Calculated properties

When monoclinic K₃Mn(CO₃)(PO₄) in P2₁/m is calculated with r²SCAN+U, the conventional cell volume is 374.7 Å³, the number of formula units Z is 2 and the volume per atom is 14.41 Å³.
We ran r²SCAN+rVV10 on orthorhombic BaYbMgAs₂ in Cmc2₁ and found that its conventional cell volume is 546.4 Å³ and its number of atoms in the cell is 20.